First-principles data

When C14 Laves phase DyMg$_2$ [P6$_3$/mmc] is calculated with PBE (remark: 4f moments left out), the magnetic moment is 0.00 μB per atom.
When LiYZrTe4 [P3m1] is calculated with r2SCAN+D4, the magnetic moment is 0.00 μB per atom.